Calculated properties

| Compound | Space group | Case | Functional | Remark | Result |
|---|---|---|---|---|---|
| Er3SmS6(30-1) slab | No. 11 | S termination above 2 S, S and 2 S | r2SCAN | 4f levels left out | occupied surface-state energy relative to the VBM 0.52 eV; lowest empty surface level below the bottom of the conduction band 0.18 eV; isotropic surface stress f (tensile positive) 1.3 N/m |
| AlSr3HO4(101) slab | No. 140 | half a layer of HO2 termination above Sr, O, SrAl, O, Sr, HO2 and Sr | r2SCAN | - | occupied surface-state energy relative to the VBM 0.37 eV; lowest empty surface level below the bottom of the conduction band 1.40 eV; isotropic surface stress f (tensile positive) 0.8 N/m |
| PtPbF6(01-12) slab | No. 166 | F termination above 2 F | r2SCAN | - | occupied surface-state energy relative to the VBM 0.48 eV; lowest empty surface level below the bottom of the conduction band 0.11 eV; isotropic surface stress f (tensile positive) 0.7 N/m |
| C12H12BN8Tl(-111) slab | No. 2 | N (out of C2N2H) termination above H (out of C2H), CH (out of CH2), C, H, H (out of CH2), 2 H, 2 C (out of C2H), C2NH (out of C2N2H) and N | r2SCAN+rVV10 | - | occupied surface-state energy relative to the VBM 0.47 eV; lowest empty surface level below the bottom of the conduction band 0.32 eV; isotropic surface stress f (tensile positive) 0.1 N/m |
| La6MoO12 | R-3 | (21-34) surface, ending in 2 O over La6MoO8 | r2SCAN | - | occupied surface-state energy relative to the VBM 0.48 eV; isotropic surface stress f (tensile positive) 0.1 N/m |
| defect chalcopyrite Ga2CdSe4(100) slab | No. 82 | Se termination above Se and CdGa2 | r2SCAN+rVV10 | - | occupied surface-state energy relative to the VBM 0.66 eV; isotropic surface stress f (tensile positive) 0.0 N/m |
| SnCa2O4(110) slab | No. 55 | Ca termination above O | r2SCAN | - | occupied surface-state energy relative to the VBM 0.63 eV; lowest empty surface level below the bottom of the conduction band 0.57 eV; isotropic surface stress f (tensile positive) -0.1 N/m |